Calculated properties

formula  symmetry  case  theory  remark  result
TaCu5Au4  P4/mmm  -  r²SCAN  -  formation energy 0.0 eV per atom
Mn2CoSi  I4/mmm  -  r²SCAN  -  mean imaginary dielectric constant ε₂ due to interband transitions at wavelengths of 800 to 2500 nm 21
LaNiSi  I41md  (101)-oriented surface, spin polarization neglected  r²SCAN  -  surface energy σ 1.3 J/m^2
NbNiGa  F-43m  -  r²SCAN  -  maximum phonon wavenumber 304 cm-1; highest zone-center longitudinal optical phonon frequency 304 cm-1; centroid of the phonon DOS 206 cm-1; Debye temp. (from avg. phonon frequency) 395 K; width of the largest phonon bandgap 0 cm-1; phonon zero-point energy EZP 38.3 meV/atom
Y(SeO3)F  P-1  -  r²SCAN  -  single-crystal elastic constant C44 27.6 GPa; single-crystal elastic constant C55 11.7 GPa; single-crystal elastic constant C66 12.4 GPa; single-crystal elastic constant C14 -10.0 GPa; single-crystal elastic constant C15 -6.7 GPa; single-crystal elastic constant C16 6.5 GPa
MgIr6P4  P-6m2  -  r²SCAN  -  optical dielectric constant (real part, 633 nm) 14; imaginary permittivity ε″ at 633 nm 12
AgIn(SeO4)2  R-3  -  HSE06  -  high-frequency dielectric constant 3.22; refr. index 1.79; linear birefringence 0.013; R (below Eg) 0.081; clamped-ion polarisability 16.2 Å³ per formula unit
Y2NiAuGa4  Amm2  -  r²SCAN  -  calculated band gap in the presence of spin-orbit coupling 0.00 eV
non-crystalline In0.3Sn0.27Ge0.26Zn0.17O1.68  -  -  r2SCAN+rVV10  a learned potential made the glass  mass density (ρ) 5.964 g/cc; Young's modulus 100.163 GPa; average cation coordination number 5.239; avg. bond length 2.030 angstrom; formation energy E_f -1.736 eV per atom
Mg3CdO4  Pmn21  -  r²SCAN  -  high-frequency dielectric constant 3.28; phonon contribution to the static permittivity 3.35; refr. index 1.81; linear birefringence 0.037; R (below Eg) 0.083; clamped-ion polarisability 10.5 Å³ per formula unit
LiB2N2H11  P21/c  -  r2SCAN+rVV10 shifted to the HSE06 gap  -  long-wavelength refractive index 1.57; high-frequency dielectric constant 2.47; refractive index n (λ = 589 nm) 1.59; long-wavelength Δn 0.036; birefringence (λ = 589 nm) 0.037; Abbe number 55
KTl2Br4  P2/m  -  r2SCAN+rVV10  -  closest Tl–Br contact distance 2.98 angstrom; closest K–Br contact distance 3.23 angstrom
ErMn4Fe2Sn6  Cmm2  -  PBE  -  cell volume per atom 18 Å³ per atom
Sr3Pt7In2  R-3m  -  r²SCAN  -  Sr-4d N(EF) per eV per Sr atom 0.30; Pt-5d N(EF) per eV per Pt atom 0.36; In-5s N(EF) per eV per In atom 0.071; In-5p N(EF) per eV per In atom 0.49
MgCd2O3  Cc  -  r²SCAN  -  single-crystal elastic constant C46 -15.0 GPa
Cs3NaBe2H8  P-3m1  -  r²SCAN  -  electron effective mass 0.77 mₑ
CsLaCdO3  P21/m  -  r²SCAN  -  formation energy -2.2 eV per atom
trigonal SrSb2O6(10-11) grown on rhombohedral MgAl2Se4(0001)  -  -  r2SCAN+rVV10 with HSE06 band edges  -  valence-band offset (SrSb2O6 minus MgAl2Se4) -3.06 eV; conduction-band offset (SrSb2O6 minus MgAl2Se4) -0.17 eV
BaCu2Si  Cmcm  -  r²SCAN  -  Ba-5d N(EF) per eV per Ba atom 0.80; Cu-3d N(EF) per eV per Cu atom 0.10; Si-3p N(EF) per eV per Si atom 0.41
HfRuGa  P-62m  -  r²SCAN  -  formation energy -0.7 eV per atom
tetragonal CoPt(100) grown on cubic LaAlO3(110)  -  -  r2SCAN+rVV10  -  shortest interatomic distance across the interface 2.01 angstrom; interface dipole (ID) 0.536 eV
Pb3O4  Pbam  -  r²SCAN  -  electron effective mass along [001] 0.56 mₑ; electron effective mass along [010] 0.57 mₑ; a-axis electron effective mass 0.79 mₑ
CuHgSCl  Pmma  -  r2SCAN+rVV10  -  formation energy -0.5 eV per atom
Ta2NbAl9  Fmmm  -  MACE-MPA-0 (machine-learned potential)  -  cell volume per atom 15 Å³ per atom
Zr4Al4C7  P-3m1  -  r²SCAN  -  formation energy -0.6 eV per atom
BaPd6As4  P-6m2  -  r²SCAN  -  imaginary dielectric function ε2 (interband only) at 0.5 eV 95; imaginary dielectric function ε2 (interband only) at 0.75 eV 46; imaginary dielectric function ε2 (interband only) at 1 eV 32; imaginary dielectric function ε2 (interband only) at 1.25 eV 27; imaginary dielectric function ε2 (interband only) at 1.5 eV 19; imaginary dielectric function ε2 (interband only) at 2 eV 11
Ti2W3C3  R-3m  -  r²SCAN  -  formation energy -0.4 eV per atom
YB2C2  P4/mbm  -  r²SCAN  -  root-mean-square displacement of Y along one axis at 0 K 0.035 angstrom; root-mean-square displacement of B along one axis at 0 K 0.053 angstrom; root-mean-square displacement of C along one axis at 0 K 0.052 angstrom
PTeCl9  Ima2  -  r2SCAN+rVV10  -  bulk modulus 14 GPa
famatinite-type Cu3AsSe4  -  sheared by +5.4% between the [100] and [001] axes  PBEsol+D3(BJ)  -  average DOS within approximately ±0.2 eV of the Fermi level 0.329 states/eV per atom
Ca2Cu2Ge  C2/c  -  r²SCAN  -  density of electronic states at εF 0.24 per eV per atom
A15 Nb3Ge  -  Ni atom occupying a Ge lattice site, substituted fraction x = 1/8  mBEEF  doubtful: it includes the strain energy of another functional's geometry  substitution energy 1.4 eV